DFT results

r²SCAN+rVV10 gives the LiCoO2 (0001)/FeSe2 (001) interface a work of separation of 0.71 J/m², a shortest distance across of 2.68 Å and an interface dipole of -2.68 eV. r2SCAN gives Zr4PN3 (space group P63/mmc, #194) a width of hyperbolic range of 0.00 eV and a mean interband ε2 from 800 to 2500 nm of 59. r²SCAN+U predicts that PrMnGeO5 (space group P-1) has a distance to the next valence band of its spin of 0.10 eV. r²SCAN+U+rVV10 predicts that PbHgMn2Cl8 (space group P2/m, #10) has a net moment of 0.00 μB per atom. r²SCAN with HSE06 band edges gives Si vacancy in Cu2CdSiSe3S (space group Cm) (remark: further charges may be stable) a transition level above valence band (+2/+1) of 0.52 eV, a transition level below conduction band (+2/+1) of 1.16 eV, a transition level above valence band (+1/0) of 0.78 eV and a transition level below conduction band (+1/0) of 0.90 eV. r²SCAN+rVV10 predicts that the Ba7SnBi2O2 (101) surface (space group I4/mmm, #139) (BaO termination above Ba and, on the other side, Ba termination above Bi) has a mean surface energy of 0.68 J/m² and a mean tensile surface stress averaged over directions of 0.4 N/m. HSE06 predicts that In(NH3)(NH2)F2 (space group P21/c) has a calculated layer band gap of 5.45 eV. BEEF-vdW gives the IrNiCuAl (110) surface (space group F-43m, #216) (8.2 Å film) a density of states within about 0.2 eV of the Fermi level of 0.670 states/eV per atom. r2SCAN gives ZrCuGa (space group P63/mmc, #194) a mean interband ε2 from 800 to 2500 nm of 27. r²SCAN+SOC predicts that free holes in CdZnSe2 (space group P-4m2, #115) has a Seebeck coefficient at 300 K (doping 1e+18 per cm³) of 445 μV/K, a Seebeck coefficient at 300 K (doping 1e+19 per cm³) of 266 μV/K, a Seebeck coefficient at 300 K (doping 1e+20 per cm³) of 136 μV/K and a Seebeck coefficient at 300 K (doping 1e+21 per cm³) of 45 μV/K. r²SCAN with HSE06 band edges gives a Nd substitutional on Sr (Nd_Sr) in SrCuScSe2S (space group Cmcm, #63) (in the growth that favours it most) (remark: further charges may be stable) a formation energy with Fermi level in mid gap of 0.23 eV. LDA gives CePdAs (space group P63/mmc, #194) a density of states within about 0.2 eV of the Fermi level of 3.313 states/eV per atom, a spin polarisation near the Fermi level of 76.31 % and a largest spin moment on one atom of 0.778 μB. Boltzmann equation in PET-MAD, on a structure that the potential relaxed and DFT didn't predicts that TlBiCuGaO4 (space group P21/c) (temperature: 300) has a share of the lattice thermal conductivity that is tunnelling between modes at 300 K by the Boltzmann equation in a learned potential of 29.78 %, a share of the heat-carrying phonons' scattering that is by four-phonon collisions at 300 K by the Boltzmann equation in a learned potential of 10.7 %, a free path beyond which half of the heat is carried at 300 K by the Boltzmann equation in a learned potential of 5.4 nm, a lattice thermal conductivity along a at 300 K by the Boltzmann equation in a learned potential of 0.77 W/(m K), a lattice thermal conductivity along b at 300 K by the Boltzmann equation in a learned potential of 0.68 W/(m K) and a lattice thermal conductivity along c at 300 K by the Boltzmann equation in a learned potential of 0.32 W/(m K). r²SCAN+rVV10 predicts that C16H11F3O (space group P-1, #2) has a field gradient Vzz (O) of -17.4 ×10²¹ V/m², a field gradient's asymmetry (O) of 0.15, a quadrupole coupling size (O) of 10.8 MHz and a highest NQR line (O) of 3.22 MHz. r2SCAN gives MnAu4Zn5 (space group P4/mmm) an elastic constant (C11) of 126 GPa, an elastic constant (C12) of 124 GPa, an elastic constant (C13) of 114 GPa, an elastic constant (C33) of 167 GPa, an elastic constant (C44) of 55.8 GPa and an elastic constant (C66) of 62.7 GPa. r²SCAN with HSE06 band edges gives a Li substitutional on Ca (Li_Ca) in spurrite Ca5Si2O8(CO3) (site 4e at 0.33 0.01 0.13, in the growth that favours it most) (remark: further charges may be stable) a formation energy with Fermi level at valence band top (charge 0) of 1.69 eV and a formation energy with Fermi level at valence band top (charge -1) of 2.84 eV. r²SCAN+rVV10 shifted to the HSE06 gap gives SrAuScTe3 (space group Pnma, #62) a refractive index at 589 nm (along a) of 3.91, a refractive index at 589 nm (along b) of 3.82 and a refractive index at 589 nm (along c) of 4.29. r2SCAN gives Cr2Ni3Rh3 (space group Pmmm, #47) a width of hyperbolic range of 0.00 eV and a mean interband ε2 from 800 to 2500 nm of 47. r2SCAN predicts that FePt2Cu (space group R-3m, #166) has a colour CIELAB (L*) of 84, a colour CIELAB (a*) of 1, a colour CIELAB (b*) of 4 and a colour CIELAB (C*) of 4. r2SCAN gives Pd7Sn3 (space group C2/m, #12) an absorption of a small sphere in water (400 to 700 nm) of 20 μm²/μm³ and an absorption of a small sphere in water (700 to 1350 nm) of 5.1 μm²/μm³. HSE06 gives F on Se's site in CuAl3As2Se2 (space group P-4m2) a transition level above valence band (+1/-1) of 1.46 eV and a transition level below conduction band (+1/-1) of 0.57 eV. HSE06+SOC gives holes in La2AuAs2O (space group C2/m) a Seebeck coefficient at 600 K (doping 1e+18 per cm³) of 15 μV/K, a Seebeck coefficient at 600 K (doping 1e+19 per cm³) of 243 μV/K and a Seebeck coefficient at 600 K (doping 1e+20 per cm³) of 133 μV/K. r²SCAN+rVV10 with HSE06 band edges predicts that MgI2 (01-11) deposited on NaErS2 (10-14), coincidence cell 2 (remark: 4f levels left out) has a valence offset (film less substrate) of 0.0206 eV and a conduction offset (film less substrate) of 1.02 eV. r²SCAN+rVV10 gives Zn3O2(CO3) (space group Pmn21) a density of 4.55 g/cm³, an energy above competing phases of 111 meV/atom and a cohesive energy of 4.53 eV/atom.